First-principles data

crystal & symmetry & method & Im ε$_{inter}$ at ħω = 3 eV & Im ε$_{inter}$ at ħω = 5 eV \\
\hline
La2ZrAg & P4/mmm & r²SCAN & 9.2 & 4.5 \\
Ni$_{5}$Ga$_{3}$ & Pbam & r²SCAN & 7.8 & 11 \\
YPtCuSn$_{2}$ & I-4m2 & r²SCAN & 14 & 8.2 \\
Li$_{3}$DySb$_{2}$ & P-3m1 & r²SCAN & 13 & 11 \\